HfPd5 (Cmmm) / Ziman's formula (on r2SCAN's electron-phonon coupling, with PBEsol's spin-orbit correction) / temperature coefficient of the phonon-limited resistivity at room temperature (r2SCAN, with any spin-orbit correction) 0.356 % per K
Co9AgCu2 (P-1), P-1-type order, 67% pairs of dissimilar atoms / r²SCAN / N(E) within ~0.4 eV of EF 0.799 states/eV per atom / spin polarization near EF -68.36 % / maximum spin magnetic moment on a single atom 1.991 Bohr magnetons
Sc4Hf2TlIn (P4/mmm), superlattice with a 1 + 1 repeat / HSE06 / mean atomic volume 23.1 A^3/atom
HoNiSn2 (Pnma) / r²SCAN / number of electrons in occupied 5d states per Ho atom 2.3 / DOS-weighted average of E − EF over occupied Ho 5d states -2.50 eV / number of electrons in occupied 3d states per Ni atom 8.9 / DOS-weighted average of E − EF over occupied Ni 3d states -2.00 eV / number of electrons in occupied 5s states per Sn atom 1.4 / DOS-weighted average of E − EF over occupied Sn 5s states -7.61 eV
NdBi2O4Br (P4/mmm), F on the O site (FO), growth conditions giving the lowest defect formation energy / r2SCAN with HSE06 band edges / energy of defect formation with the Fermi level at the gap centre -0.74 eV
CoTaTe2 (P3m1) / HSE06+SOC / intrinsic Seebeck coefficient at 600 K with DOS scattering 524 μV K⁻¹ / intrinsic Seebeck coefficient at 900 K with DOS scattering 379 μV K⁻¹
Rb4NaLiB2P4 (Cm) / r²SCAN / conduction-band effective mass 0.67 mₑ
La2NiCu3Sb4 (P-4m2) / r²SCAN / magnitude of CQ(Ni) 2.23 MHz / Ni NQR frequency ν_NQR (highest line) 1.12 MHz
CsHg2 (Imma) / r²SCAN / mean net atomic charge of Cs from Bader analysis 0.71 e / mean net atomic charge of Hg from Bader analysis -0.35 e
C16H15IN2 (P-1) / r2SCAN+rVV10 / energy above hull (E_hull) 173 meV/atom / energy of cohesion 5.02 eV per atom / ρ_calc 1.73 g/cc / formation energy per atom including spin-orbit coupling -0.033 eV per atom
V3Si2O8 (Pc) / r2SCAN+U / magnetic moment per atom 0.00 Bohr magnetons per atom
HgGa4As4S (R3m), temp. 600 K / r²SCAN / 50% thermal conductivity accumulation frequency at 100 nm grain size 81 cm-1 / 90% thermal conductivity accumulation frequency at 100 nm grain size 151 cm-1